compound	space group	functional	remark	E_mix (ref. FeCo2Ni2 and FeCo2Pd2, both C2/m) [meV per atom]
Fe2Co4Ni3Pd	P1	r²SCAN	doubtful: it includes the strain energy of another functional's geometry	15.85